Computed values

At the r2SCAN+rVV10 level, Rb2Tl2Se3 in C2/m, #12 shows an energy above hull of 74 meV/atom, a cohesive energy of 2.86 eV/atom, a density of 5.10 g/cm³ and a formation energy with spin-orbit coupling of -0.770 eV/atom.
At the r2SCAN+rVV10 level, K2PbBeBr6 in R3, #146 shows an energy above hull of 104 meV/atom, a cohesive energy of 3.15 eV/atom, a density of 3.61 g/cm³ and a formation energy with spin-orbit coupling of -1.355 eV/atom.
According to r2SCAN+rVV10, Cs2ReI2Cl4 in I4/mmm, #139 has an energy above hull of 15 meV/atom, a cohesive energy of 3.40 eV/atom, a density of 4.69 g/cm³ and a formation energy with spin-orbit coupling of -1.418 eV/atom.
According to r2SCAN+rVV10, Ba3GdScS6 in R-3c, #167 has an energy above hull of 0.0 meV/atom, a cohesive energy of 5.52 eV/atom and a density of 4.59 g/cm³.